Calculated properties

formula & space group & system & theory & remark & result \\
\hline
C2/c CaGa$_{4}$O$_{7}$(110) covered by C2/c CaAl$_{4}$O$_{7}$(110), fit 2 & - & - & r²SCAN+rVV10 & - & W$_{sep}$ 3.05 J/m2; shortest film–substrate distance 1.74 angstrom; interfacial dipole shift -0.185 eV \\
Cu$_{2}$CdGeTe$_{2}$Se$_{2}$ & Fmm2 & Pr incorporated on the Cd sublattice, in the growth that favours it most & r²SCAN+rVV10 with HSE06 band edges & - & formation energy E$_{f}$ of the defect with charge +1 for a Fermi level at the top of the valence band 1.28 eV; formation energy E$_{f}$ of the defect with charge 0 for a Fermi level at the top of the valence band 1.87 eV \\
K$_{3}$Bi$_{3}$SnS$_{8}$ & R-3m & - & r²SCAN+rVV10 & - & electron occupation of the 3p subshell per potassium atom 6.0; potassium 3p band centre (filled states only, valence band top at zero) -13.09 eV; electron occupation of the 6s subshell per bismuth atom 2.0; bismuth 6s band centre (filled states only, valence band top at zero) -9.52 eV; electron occupation of the 6p subshell per bismuth atom 2.1; electron occupation of the 5s subshell per tin atom 1.2 \\
BaGe(BO$_{3}$)$_{2}$ & R-3 & - & r²SCAN & - & 15 component of the elastic stiffness tensor in Voigt notation -20.6 GPa \\
NiCu$_{4}$Au$_{2}$ & I4/mmm & - & r²SCAN & - & PDOS(E$_{F}$) of nickel 3d orbitals per eV per atom of Ni 0.81; PDOS(E$_{F}$) of copper 3d orbitals per eV per atom of Cu 0.14; PDOS(E$_{F}$) of gold 5d orbitals per eV per atom of Au 0.090 \\
TaNbAu$_{2}$ & Pmma & - & r²SCAN & - & Ta quadrupolar asymmetry parameter η$_{Q}$ 0.93; unsigned quadrupole coupling constant (QCC) of Ta 335 MHz; highest-frequency Ta NQR line 65.1 MHz; zz component of the Nb electric-field-gradient tensor in its principal axis system -1.50 ×10²¹ V/m² \\
non-crystalline Si$_{0.63}$Mg$_{0.27}$Al$_{0.1}$O$_{1.68}$ & - & - & r²SCAN with HSE06's shift & a learned potential made the glass & calculated E$_{Tauc}$ 6.468 eV; n(633 nm) 1.544 \\
SnGeSi$_{2}$ & I-42d & electrons in the conduction band & r²SCAN with spin–orbit coupling & The undoped crystal's own electrons and holes change the coefficient by 10 μV/K or more up to 10¹⁹ per cm³ at 900 K, and the second set's often at heavier doping and lower temperature too. Those values hang on the gap, and on giving electrons and holes the same relaxation time. r2SCAN usually makes a gap too narrow. HSE06 gives these bands a gap of 0.97 eV & Seebeck coefficient S at T = 600 K and doping concentration 1e+18 cm⁻³ -584 μV/K; Seebeck coefficient S at T = 600 K and doping concentration 1e+19 cm⁻³ -393 μV/K; Seebeck coefficient S at T = 600 K and doping concentration 1e+20 cm⁻³ -218 μV/K; Seebeck coefficient S at T = 600 K and doping concentration 1e+21 cm⁻³ -97 μV/K \\